Crystal, Symmetry, System, Functional, Result
WRu₂Ni, P4/mmm, -, GGA-PBEsol, mean density of states in a window of roughly ±0.4 eV centred on EF 0.708 states/eV per atom
Ca₂Co₂SnSi, P4mm, 1 + 1 superlattice, DFT-LDA, mean density of states in a window of roughly ±0.4 eV centred on EF 0.796 states/eV per atom
TaMoCo₅Pt, P1, -, r²SCAN, mean density of states in a window of roughly ±0.4 eV centred on EF 0.630 states/eV per atom; spin polarisation near the Fermi level -11.61 %; max. atomic spin moment ms 1.170 Bohr magnetons
U₂Co₂Al, P4/mbm, "Fe-on-Co substitution (Fe(Co)), 1 in 12", DFT-LDA, mean density of states in a window of roughly ±0.4 eV centred on EF 2.021 states/eV per atom